Simulation summary

compound & functional & shortest distance from Sc to its first shell of neighbours [Å] & longest distance from Sc to its first shell of neighbours [Å] \\
\hline
thortveitite-type Sc$_2$Ge$_2$O$_7$ & HSE06 & 2.079 & 2.186 \\